Simulation summary

TPSS run on MgLaAgSn2 [I-4m2, tetragonal] finished: volume = 25.3 Å³ per atom
r2SCAN run on Mg2Au6Sn [C2/m] finished: interband ε2 (3 eV) = 7.4, interband ε2 (5 eV) = 4.2
r2SCAN+U run on Fe3Am(BO3)4 [C2] finished: largest spin moment within a sphere = 5.45 μB
HSE06 run on Cu3Sb [P63/mmc, hexagonal] finished: calculated band gap with spin-orbit coupling = 0.00 eV
TPSS run on MgCd2ZnTe4 [P3m1, trigonal] finished: calculated smallest direct gap = 1.183 eV
r2SCAN run on Ta5Sb4 [I4/m, tetragonal] (remark: metallic, and in good metals electrons carry most of the heat) finished: electronic thermal conductivity by Wiedemann Franz at 300 K = 16 W/(m K), bulk over shear modulus = 1.92, longitudinal sound speed = 3.93 km/s, transverse sound speed = 2.18 km/s, mean sound speed = 2.43 km/s, Debye temperature = 262 K, minimum lattice thermal conductivity = 0.61 W/(m K)
HSE06 run on epsilon-Bi2O3 [Pccn, orthorhombic], -3% isotropic strain within the (100) plane finished: calculated smallest direct gap = 2.983 eV, energy relative to the unstrained cell = 9.566 meV/atom, mean in-plane stress, positive in tension = -2.664 GPa [experiment: unstrained Bi2O3 (β, tetragonal, P-421c): band gap = 2.58 eV]
r2SCAN run on Ag2Mg2TeO6 [C2/m] finished: mean electron mass = 0.54 electron masses
r2SCAN run on CuSc7S5 [Cmcm] finished: resistivity times mean free path along worst axis = 30.4 ×10⁻¹⁶ Ω m²
r2SCAN run on RbSbBrF3 [P-1] finished: field gradient Vzz (Rb) = -1.68 ×10²¹ V/m², field gradient's asymmetry (Rb) = 0.23, quadrupole coupling size (Rb) = 5.43 MHz, highest NQR line (Rb) = 2.74 MHz, field gradient Vzz (Sb) = -30.8 ×10²¹ V/m², field gradient's asymmetry (Sb) = 0.26
r2SCAN+rVV10 run on rhombohedral Cs2O(10-14) with a cubic CrN(100) overlayer finished: shortest distance across = 2.05 Å, interface dipole = 3.62 eV
r2SCAN+rVV10 run on PbMgSnBr6 [P42nm, tetragonal] finished: field gradient Vzz (Pb) = -5.57 ×10²¹ V/m², field gradient's asymmetry (Pb) = 0.26, field gradient Vzz (Mg) = -0.21 ×10²¹ V/m², field gradient's asymmetry (Mg) = 0.29, quadrupole coupling size (Mg) = 0.999 MHz, highest NQR line (Mg) = 0.295 MHz
r2SCAN run on MoO [C2/m, monoclinic] finished: largest atomic moment = 0.28 μB, magnetisation = 0.00 T, lead of parallel spins over the best other order = -11 meV per magnetic atom
r2SCAN run on non-crystalline Ta36W64 (remark: a learned potential made the glass; some cells are partly ordered; this method failed its lab check) finished: total thermal conductivity at 300 K = 5.79 W/(m K), electronic thermal conductivity at 300 K = 5.16 W/(m K), vibrational thermal conductivity at 300 K = 0.62 W/(m K)
r2SCAN run on Ba2Ir3PdSn4 [P-4m2, tetragonal] finished: resistivity times mean free path along worst axis = 66.7 ×10⁻¹⁶ Ω m²
HSE06 with r2SCAN's spin-orbit shift run on bilayer with ScOBr on top of HfS2 finished: calculated lower sheet's gap = 2.01 eV, calculated upper sheet's gap = 4.83 eV
r2SCAN with HSE06 band edges run on monoclinic Y2O3 [C2/m], N on O's site, site 2a at 0 0 0, in the growth that favours it most (remark: further charges may be stable) finished: formation energy with Fermi level at valence band top (charge +3) = -2.20 eV, formation energy with Fermi level at valence band top (charge 0) = 1.80 eV, formation energy with Fermi level at valence band top (charge -1) = 3.87 eV
PBEsol run on Ti2V3C4 [C2/m, monoclinic] finished: density of states within about 0.2 eV of the Fermi level = 0.420 states/eV per atom, shear modulus (Hill average) = 161.8 GPa, Young's modulus (Hill average) = 396.6 GPa, Poisson's ratio (Hill average) = 0.226, longitudinal speed of sound in a polycrystal = 9.155 km/s, transverse speed of sound in a polycrystal = 5.448 km/s
r2SCAN run on Zr2V4Al3N3 [C2/c, monoclinic] finished: elastic constant (C11) = 327 GPa, elastic constant (C12) = 51.7 GPa, elastic constant (C13) = 89.3 GPa, elastic constant (C22) = 320 GPa, elastic constant (C23) = 98.7 GPa, elastic constant (C33) = 322 GPa
r2SCAN+rVV10 run on Zn2Sn2SbAs3 [C2, monoclinic], T = 300 K finished: frequency below which heat is carried (50%) = 37 cm-1, frequency below which heat is carried (90%) = 90 cm-1
HSE06 run on theta-Al2O3, Hf–Hf defect pair (Hf_{Al}–Hf_{Al}) (remark: shallow levels aren't counted) finished: highest stable charge = 2 e
r2SCAN+U run on CeMnTeO6 [P-31c, trigonal] finished: net moment = 0.56 μB per atom
r2SCAN with HSE06 band edges run on BaBiSbO6 [P-31c, trigonal], substitutional N on the O site (N_{O}) finished: transition level above valence band (0/-1) = 2.41 eV, transition level below conduction band (0/-1) = 0.95 eV
r2SCAN run on Ca2In7Sn2 [C2/m, monoclinic] finished: electrons per atom (filled shells, Sn 5p) = 2.9, band centre from the Fermi level (filled shells, Sn 5p) = -2.33 eV